formula	symmetry	system	method	remark	only stable defect charge [e]
InGaZnO4	P2/m	pair made of a Si substitutional on Ga and a Sn substitutional on In, chemically ordered alloy	HSE06	shallow levels aren't counted	2
wurtzite GaN	P63mc	P on N's site next to S on N's site	HSE06	shallow levels aren't counted	1
zinc blende GaSb	-	Be substitutional on Ga	HSE06	shallow levels aren't counted	-1
MgO	Fm-3m	F on O's site next to Na on Mg's site	HSE06	shallow levels aren't counted	0
2H-MoS2	P63/mmc	N on S's site next to Re on Mo's site	HSE06	shallow levels aren't counted	0